According to HSE06, zinc tungstate (P2/c, #13) has a unit cell volume (12 atoms) of 132.6 Å³. At the r2SCAN+rVV10 level, thallium tin sulfide (Tl2SnS3) (C2/m, #12) shows a conventional cell volume of 651.1 Å³ and a number of atoms in the cell of 24. According to HISS, Zr3Ti6CN2 (C2/m, #12) has a unit cell volume of 363.8 Å³, a number of atoms in the cell of 24 and a volume per atom of 15.16 Å³. According to SevenNet-l3i5 (machine-learned potential), Fe (Fm-3m) has a unit-cell volume (4 atoms) of 42.63 Å³. According to HSE06, delafossite silver gallium oxide (R-3m, #166) has a conventional cell volume (hexagonal axes, 12 atoms) of 144.4 Å³. At the optB88-vdW level, Fe3NiP4 (Pm) shows a conventional cell volume (8 atoms) of 94.21 Å³. At the PBEsol level, ruthenium (Fm-3m, #225) shows a unit-cell volume (4 atoms) of 53.43 Å³. According to r²SCAN, TiW2In intermetallic (P4/nmm, #129) has a unit cell volume (Z = 2) of 144.1 Å³ and a volume per atom of 18.01 Å³. According to r²SCAN, Zn3STe2 (Cc, #9) has a volume of the conventional unit cell of 605.8 Å³ and a number of atoms in the cell of 24. According to r²SCAN, potassium thallium indium chloride (KTlIn2Cl4) (P2/m, #10) has a unit-cell volume of 260.0 Å³ and a number of atoms in the cell of 8. At the r²SCAN level, Mn3Rh intermetallic (Cmcm, #63) shows a unit cell volume of 226.6 Å³ and a number of formula units Z of 4. At the r²SCAN level, indium aluminum antimonide (InAlSb2) (P3m1, #156) shows a conventional cell volume of 129.1 Å³, a number of formula units Z of 1 and a volume per atom of 32.26 Å³.